Simulation summary

We ran r2SCAN+rVV10 on Fm-3m Au(111) on Fd-3m ZnGa2O4(111), fit 2 and found that its minimum atom–atom distance between film and substrate is 2.40 Å and its interfacial dipole energy is 1.15 eV. When the Co-Al compound CoAl3 (space group C2/m, monoclinic) is calculated with r²SCAN, the modulus of rigidity (G) is 92 GPa and the Young's modulus is 223 GPa. We ran r²SCAN on the bismuth iron iridium oxide BiFeIrO6 (space group P-31c, trigonal) and found that its total magnetic moment per atom is 0.11 μ_B/atom. We ran r²SCAN on the (001) face of titanium tin niobium oxide Ti7SnNb4O26 (space group P2/m, monoclinic) (on: cation) and found that its E_ads (NH3, metal/metalloid ion site) is -1.14 eV.